We ran hybrid DFT (HSE06) on ZnGeSe$_{2}$ (R3m) and found that its calculated minimum direct energy gap is 1.72 eV and its calculated E$_{g}$ (with SOC) is 1.55 eV.
We ran hybrid DFT (HSE06) on C$_{19}$H$_{15}$O$_{2}$P (P$\bar{1}$) and found that its calculated minimum direct energy gap is 3.35 eV and its calculated E$_{g}$ (with SOC) is 3.33 eV.